Computed values

| Crystal | System | Theory | Metastable transition level above valence band (-1/-2) [eV] | Metastable transition level below conduction band (-1/-2) [eV] |
|---|---|---|---|---|
| baddeleyite-type HfO₂ | calcium atom occupying a hafnium lattice site next to a silicon atom occupying a hafnium lattice site | hybrid DFT (HSE06) | 1.34 | 4.34 |